Ca2PbCuF8 [P-1]
functional: HSE06
highest Cu on-site moment magnitude within atom-centered spheres: 0.81 μ_B